DFT results

| Formula | Space group | System | Method | Remark | Result |
|---|---|---|---|---|---|
| As1 Fe1 Na1 | P4/nmm, tetragonal | - | DFT (r2SCAN) | - | mass density 4.51 g cm⁻³; decomposition energy ΔE_d (compound minus competing phases) -61 meV/atom; E_coh 3.28 eV atom⁻¹ |
| melt-quenched amorphous aluminum lanthanum silicon oxynitride (La/(Al+La+Si) = 0.19, Si/(Al+La+Si) = 0.08, N/(N+O) = 0.5) | - | - | r2SCAN+rVV10 | a learned potential made the glass | ρ 3.991 g cm⁻³; E 153 GPa; mean cationic coordination number ⟨CN⟩ 4.63; mean bond length 2.046 Å; energy of formation from the elements -2.31 eV atom⁻¹ |
| melt-quenched amorphous Hf0.75Ti0.25O2 | - | - | r2SCAN+rVV10 | a learned potential made the glass | ρ 8.208 g cm⁻³; E 144.865 GPa; mean cationic coordination number ⟨CN⟩ 6.265; mean bond length 2.071 Å; energy of formation from the elements -3.620 eV atom⁻¹ |
| La7 Te8 | Cmcm, orthorhombic | - | r2SCAN+rVV10 | - | mass density 6.32 g cm⁻³; decomposition energy ΔE_d (compound minus competing phases) 23 meV/atom; E_coh 5.14 eV atom⁻¹; total DOS at the Fermi energy 0.52 per eV per atom |
| MgZn2F6 | P42/mnm | - | DFT (r2SCAN) | - | mass density 4.39 g cm⁻³; decomposition energy ΔE_d (compound minus competing phases) 2 meV/atom; E_coh 4.11 eV atom⁻¹ |
| O8 V3 Zn1 | Cm, monoclinic | - | r2SCAN+U | - | mass density 4.19 g cm⁻³ |
| Mg3Ta2N4 | P21/m | no spin | DFT (r2SCAN) | - | mass density 7.85 g cm⁻³; E_coh 5.64 eV atom⁻¹; total DOS at the Fermi energy 0.104 per eV per atom |
| Al1 Co2 Ge2 | P-4c2, tetragonal | - | r2SCAN+rVV10 | - | mass density 7.23 g cm⁻³; decomposition energy ΔE_d (compound minus competing phases) 178 meV/atom; E_coh 4.46 eV atom⁻¹; total DOS at the Fermi energy 0.21 per eV per atom |
| Cu3 O4 | P-1, triclinic | - | r2SCAN+U | - | mass density 5.98 g cm⁻³; decomposition energy ΔE_d (compound minus competing phases) 102 meV/atom |
| a-Fe0.72Ta0.07Si0.14P0.07 | - | - | DFT (r2SCAN) | a learned potential made the glass | ρ 7.985 g cm⁻³; mean coordination number ⟨r⟩ 12.335; mean bond length 2.593 Å; energy of formation from the elements -0.092 eV atom⁻¹ |
| Ca1 Mg1 O18 Sn5 Sr3 Y2 | P21/m, monoclinic | - | hybrid DFT (HSE06) | - | mass density 6.13 g cm⁻³; decomposition energy ΔE_d (compound minus competing phases) 94 meV/atom |
| melt-quenched amorphous Ge0.29Sn0.27In0.23Zn0.21O1.68 | - | - | r2SCAN+rVV10 | a learned potential made the glass | ρ 5.871 g cm⁻³; E 99.725 GPa; mean cationic coordination number ⟨CN⟩ 5.089; mean bond length 2.010 Å; energy of formation from the elements -1.728 eV atom⁻¹ |
| Cd2 O1 S1 Te4 Zn4 | C2, monoclinic | - | DFT (r2SCAN) | - | mass density 5.688 g cm⁻³; ⟨d_NN⟩ 2.407 Å; unit cell dimension a 5.940 Å; b 17.31 Å; c lattice constant 5.935 Å; angle β between the conventional lattice vectors a and c 91.14 degrees |
| Ge1 Ir1 Zr1 | Pnma, orthorhombic | - | DFT (r2SCAN) | - | mass density 11.75 g cm⁻³; decomposition energy ΔE_d (compound minus competing phases) -96 meV/atom; E_coh 6.53 eV atom⁻¹; total DOS at the Fermi energy 0.58 per eV per atom |
| a-Co0.63Ni0.21B0.16 | - | - | DFT (r2SCAN) | a learned potential made the glass | ρ 8.50 g cm⁻³ |
| Mg2 N2 Sr1 | P-3m1, trigonal | - | DFT (r2SCAN) | - | mass density 3.80 g cm⁻³; decomposition energy ΔE_d (compound minus competing phases) -30 meV/atom; E_coh 3.83 eV atom⁻¹ |